Calculated properties

Formula, Symmetry, Theory, Linear specific heat coefficient γ [mJ/(mol K²)]
TiAu2, #129, PBEsol+DMFT, 4.344